Simulation summary

## amorphous Co57Fe21P15Ni7
r²SCAN results
remark: a learned potential made the glass
volumetric mass density: 8.027 g/cc
mean coordination number: 12.3
bond length averaged over all bonds: 2.513 Å
formation energy per atom: -0.080 eV per atom

## orthorhombic Mo2SnP (space group Pmn21)
r²SCAN results
ρ_calc: 8.375 g/cc
mean NN distance: 2.529 Å
a-axis lattice constant: 3.262 Å
lattice constant b: 6.283 Å
length of lattice vector c: 6.609 Å
average of the 8 shortest interatomic distances from the Sn site: 2.857 Å

## tetragonal AgFe2AlTe4 (space group I-42m)
r²SCAN+rVV10 results
ρ_calc: 5.43 g/cc
E_hull (compound itself excluded from the hull): 95 meV per atom
cohesive energy Ec: 3.50 eV per atom

## monoclinic Bi2MnTiO6 (space group Pm)
r²SCAN+U results
ρ_calc: 7.08 g/cc

## orthorhombic YCuSnS3 (space group Cmcm)
r²SCAN results
ρ_calc: 4.79 g/cc

## rhombohedral Pb3Zn4S5Se2 (space group R3m)
r²SCAN results
ρ_calc: 5.529 g/cc
mean NN distance: 2.494 Å
a-axis lattice constant: 3.925 Å
length of lattice vector c: 81.13 Å
average of the 4 shortest interatomic distances from the Pb site: 2.908 Å

## tetragonal La2SbAs (space group P4/mmm)
PBEsol results
ρ_calc: 6.333 g/cc
mean NN distance: 3.144 Å
mean bond length at the Sb site for 6-fold coordination: 3.145 Å
mean bond length at the As site for 6-fold coordination: 3.145 Å

## tetragonal SrAgTe2 (space group I4/mmm)
r²SCAN+rVV10 results
ρ_calc: 6.49 g/cc

## tetragonal Ti3Se (space group I-4)
PBEsol results
ρ_calc: 5.86 g/cc
E_hull (compound itself excluded from the hull): -16 meV per atom
total density of states (TDOS) at EF: 0.86 per eV per atom

## orthorhombic perovskite CaRuO3
r²SCAN results
ρ_calc: 5.55 g/cc
E_hull (compound itself excluded from the hull): -30 meV per atom
cohesive energy Ec: 5.45 eV per atom
total density of states (TDOS) at EF: 0.37 per eV per atom

## VRuFe4 (space group F-43m)
r²SCAN results
remark: doubtful
ρ_calc: 8.171 g/cc
mean NN distance: 2.516 Å
a-axis lattice constant: 6.732 Å
average of the 16 shortest interatomic distances from the V site: 2.822 Å

## amorphous In66Hf28Zn6 oxide
r²SCAN+rVV10 results
remark: a learned potential made the glass
density d: 7.56 g/cc

## cubic La3SiI3 (space group I4132)
r²SCAN+rVV10 results
ρ_calc: 5.43 g/cc
E_hull (compound itself excluded from the hull): -36 meV per atom
cohesive energy Ec: 4.56 eV per atom
total density of states (TDOS) at EF: 0.42 per eV per atom

## rhombohedral In2WN2 (space group R-3m)
r²SCAN results
ρ_calc: 9.35 g/cc
E_hull (compound itself excluded from the hull): 150 meV per atom
cohesive energy Ec: 4.62 eV per atom
total density of states (TDOS) at EF: 0.49 per eV per atom

## amorphous Si-Al-O-N (cation ratio Si:Al = 73:27, N/(N+O) = 0.43)
r²SCAN+rVV10 results
remark: a learned potential made the glass
volumetric mass density: 2.874 g/cc
elastic modulus: 168.263 GPa
avg. CN of cations: 4.094
bond length averaged over all bonds: 1.733 Å
formation energy per atom: -2.122 eV per atom

## Li2CuSbS4 (space group I-42m)
r²SCAN results
ρ_calc: 3.30 g/cc
E_hull (compound itself excluded from the hull): 21 meV per atom
cohesive energy Ec: 3.43 eV per atom

## tetragonal Sc3InSe6 (space group I41/amd)
r²SCAN+rVV10 results
ρ_calc: 4.64 g/cc
E_hull (compound itself excluded from the hull): 23 meV per atom
cohesive energy Ec: 4.78 eV per atom

## amorphous Ge–As–Sb–Te (36 at.% Ge, 8 at.% As, 16 at.% Sb and 40 at.% Te)
a learned potential results
volumetric mass density: 5.527 g/cc
total atomic number density: 32.421 atoms/nm³
mean coordination number: 3.175

## CeAl4 (space group I4/mmm)
r²SCAN results
ρ_calc: 4.00 g/cc
lab value: density = 4.253 g/cm³ (tetragonal, X-ray density)

## triclinic Sr3FeNb2O9 (space group P-1)
r²SCAN+U results
ρ_calc: 5.50 g/cc

## amorphous Si3N4
r²SCAN+rVV10 results
remark: a learned potential made the glass
density d: 3.06 g/cc

## orthorhombic Sc4As3Se (space group Cmmm)
r²SCAN results
ρ_calc: 4.91 g/cc
E_hull (compound itself excluded from the hull): 1 meV per atom
cohesive energy Ec: 5.10 eV per atom
total density of states (TDOS) at EF: 0.24 per eV per atom

## tetragonal Zr5Al13Ge2 (space group I-4)
r²SCAN results
ρ_calc: 4.59 g/cc
E_hull (compound itself excluded from the hull): 27 meV per atom
cohesive energy Ec: 4.64 eV per atom
total density of states (TDOS) at EF: 0.28 per eV per atom

## Cu2Ga5O2N (space group Cmm2)
r²SCAN results
ρ_calc: 6.51 g/cc
E_hull (compound itself excluded from the hull): 197 meV per atom
cohesive energy Ec: 3.93 eV per atom
total density of states (TDOS) at EF: 0.11 per eV per atom

## amorphous GeSbTe (atomic ratio Ge:Sb:Te = 20:50:30)
r²SCAN+rVV10 results
remark: a learned potential made the glass
volumetric mass density: 5.872 g/cc
elastic modulus: 28.2 GPa
mean coordination number: 2.99
bond length averaged over all bonds: 2.794 Å
formation energy per atom: 0.0914 eV per atom

## orthorhombic ScCoSn (space group Pnma)
r²SCAN results
ρ_calc: 6.64 g/cc
E_hull (compound itself excluded from the hull): 23 meV per atom
cohesive energy Ec: 4.43 eV per atom
total density of states (TDOS) at EF: 0.32 per eV per atom

## triclinic MnZr3(P2O7)4 (space group P1)
r²SCAN results
ρ_calc: 3.08 g/cc
E_hull (compound itself excluded from the hull): 36 meV per atom
cohesive energy Ec: 5.84 eV per atom

## trigonal TiSnVS6 (space group P-31c)
r²SCAN+rVV10 results
ρ_calc: 3.752 g/cc
mean NN distance: 2.419 Å
a-axis lattice constant: 6.066 Å
length of lattice vector c: 11.38 Å
average of the 6 shortest interatomic distances from the V site: 2.398 Å

## Ag2GeTeSe2 (space group Imm2)
r²SCAN results
ρ_calc: 5.74 g/cc
E_hull (compound itself excluded from the hull): 23 meV per atom
cohesive energy Ec: 3.01 eV per atom
total density of states (TDOS) at EF: 0.01 per eV per atom

## amorphous In–Ge–Te–Se (14 at.% In, 29 at.% Ge, 17 at.% Te and 40 at.% Se)
r²SCAN+rVV10 results
remark: a learned potential made the glass
density d: 5.13 g/cc

## amorphous SnInAlOx (Sn:In:Al = 41:33:26)
r²SCAN+rVV10 results
remark: a learned potential made the glass
volumetric mass density: 6.071 g/cc
elastic modulus: 131.601 GPa
avg. CN of cations: 5.565
bond length averaged over all bonds: 2.043 Å
formation energy per atom: -2.113 eV per atom

## tetragonal Ca2MnF6 (space group P42/mnm)
r²SCAN+U results
ρ_calc: 3.08 g/cc
E_hull (compound itself excluded from the hull): 60 meV per atom